crystal  symmetry  case  theory  remark  result
SrMg2Au  Cmcm, orthorhombic  -  MACE-MPA-0 (machine-learned potential)  -  cell volume per atom 26.7 Å³/atom
Nb3AuGa2  Cmmm, orthorhombic  -  r2SCAN meta-GGA  -  real part of the dielectric function at 633 nm 2.3; dielectric loss factor ε″ at 633 nm wavelength 21
MgHg3Se4  P-43m, cubic  -  r2SCAN meta-GGA  -  theoretical Eg^dir 0.29 eV
P21212 Pd7Se4(010) on P42/mnm TiO2(101)  -  -  r²SCAN+rVV10  this method failed a lab check: work of separation  interfacial work of separation 0.81 J m⁻²
BaCoGa3  Pm-3m, cubic  -  r2SCAN meta-GGA  -  shear modulus 48.3 GPa; Young's modulus E 118 GPa; Poisson's ratio 0.22; density 6.56 g cm⁻³; incompressibility K 70.2 GPa; A^U 0.75
K4RhIr3S8  R-3m, rhombohedral  -  r2SCAN meta-GGA  -  Eg (r2SCAN, no SOC) 1.17 eV
P-3m1 SrMg2Bi2(0001) on P-4m2 InGaAs2(100) [zincblende (110)]  -  -  r²SCAN+rVV10  -  interfacial work of separation 0.773 J m⁻²; shortest nearest-neighbor distance across the interface 2.56 angstrom; interfacial dipole energy -0.866 eV
La3Zn4Sn4  C2/m, monoclinic  -  r2SCAN meta-GGA  -  bare plasma frequency ωpl 2.46 eV; √⟨v_F²⟩ 4.28 ×10⁵ m/s; λ × ρ0 38.6 ×10⁻¹⁶ Ω m²; lowest plasma frequency ωp 2.30 eV; max. plasma freq. 2.72 eV; ρλ product along the best axis 31.6 ×10⁻¹⁶ Ω m²
TaIBr3  Immm, orthorhombic  -  r²SCAN+rVV10  -  average volume of tantalum atoms by Bader partitioning 13.8 Å³; average volume of iodine atoms by Bader partitioning 40.1 Å³; average volume of bromine atoms by Bader partitioning 33.6 Å³
Fe3Co2Rh2  R-3m, rhombohedral  -  r2SCAN meta-GGA  -  Fe–Fe nearest-neighbor distance 2.40 angstrom; nearest-neighbour Fe–Co distance 2.49 angstrom; nearest-neighbour Fe–Rh distance 2.54 angstrom
In2SnSe  I-42d  (001) surface  r²SCAN+rVV10  -  surface energy 0.59 J m⁻²
Zr2Nb2C3  C2/m, monoclinic  -  r2SCAN meta-GGA  metallic, and in good metals electrons carry most of the heat  ratio of bulk modulus to shear modulus 1.47; longitudinal speed of sound 7.52 km/s; transverse wave speed cT 4.49 km/s; mean acoustic wave velocity 4.97 km/s; ΘD 617 K; κL,min 1.6 W m-1 K-1
Y2Rh3IrSi4  P-4m2  -  r2SCAN meta-GGA  -  interband contribution to ε2 at 0.5 eV 39; interband contribution to ε2 at 0.75 eV 35; interband contribution to ε2 at 1 eV 34; interband contribution to ε2 at 1.25 eV 23; interband contribution to ε2 at 1.5 eV 20; interband contribution to ε2 at 2 eV 16
MgCdZn2Te4  I-4, tetragonal  -  r2SCAN meta-GGA  -  density 5.14 g cm⁻³; energy relative to competing phases 10 meV/atom; cohesive energy per atom 2.53 eV atom⁻¹
CsKNaAs  P-3m1, trigonal  -  HSE06 hybrid DFT  -  theoretical band gap 0.74 eV
RbTl4I5  Immm, orthorhombic  -  HSE06 hybrid DFT  -  theoretical band gap 3.01 eV